{"formula": "SrSn(PO4)2", "sg": "C2/c", "case": "Sb on Sn's site", "xc": "r²SCAN with HSE06 band edges", "transition level above valence band (+1/-1) [eV]": 3.54, "transition level below conduction band (+1/-1) [eV]": 2.28}